Task: estimate the DFT-r2SCAN result for Nb₂Os in P3̄m1.
Answer: volume of the unit cell 98.89 Å³, number of formula units Z 2 and volume per atom 16.48 Å³

Task: estimate the rSCAN result for kotulskite (PdTe) in P6₃/mmc.
Answer: unit cell volume (4 atoms) 87.01 Å³

Task: estimate the DFT-r2SCAN result for CuGe2 in Fm-3m.
Answer: unit cell volume 202.9 Å³, number of formula units Z 4 and volume per atom 16.91 Å³

Task: estimate the DFT-r2SCAN result for CaRh₂P₂ in I4/mmm.
Answer: conventional cell volume 155.6 Å³ and number of formula units Z 2